Computed values

| Compound | Space group | Functional | Result |
|---|---|---|---|
| monoclinic MgTi11O20 | Cm | r²SCAN+U | unit cell volume (Z = 2) 752.0 Å³; volume per atom 11.75 Å³ |
| tetragonal gadolinium vanadate | I41/amd | AM05 | conventional cell volume 327.1 Å³; number of formula units Z 4 |
| rhombohedral SnGe2C | R3m | rev-vdW-DF2 | unit cell volume (hexagonal axes, Z = 3) 244.0 Å³; volume per atom 20.33 Å³ |
| tetragonal PbLa5Te4 | I4/m | r²SCAN+rVV10 | cell volume V 686.0 Å³; number of atoms in the cell 20 |